DFT (PBEsol) run on Cu2SnS3 (dicopper tin trisulfide) in Imm2, orthorhombic, -2% (001) biaxial strain finished: frequency of the lowest Γ-point optical mode (negative values denote imaginary frequencies) = 65.25 cm⁻¹
DFT (PBEsol) run on Mg2Ni in I4/mcm finished: frequency of the lowest Γ-point optical mode (negative values denote imaginary frequencies) = -53.40 cm⁻¹
DFT (PBEsol) run on YMg2SbO6 in R3, rhombohedral, in the YCd2SbO6 lattice finished: frequency of the lowest Γ-point optical mode (negative values denote imaginary frequencies) = 141.8 cm⁻¹, one-third of the trace of the high-frequency dielectric tensor = 4.016, long-wavelength index of refraction (isotropic average) = 2.004, birefringence (n_e − n_o) = -0.038
DFT (PBEsol) run on Zr4Pt3NiGe4 in R3m finished: frequency of the lowest Γ-point optical mode (negative values denote imaginary frequencies) = 55.51 cm⁻¹, average κ_L at room temperature = 9.367 W/mK, lattice thermal conductivity perpendicular to the c axis at room temperature = 10.59 W/mK, isotropic average of the lattice thermal conductivity tensor at room temperature in the absence of isotopic disorder = 9.591 W/mK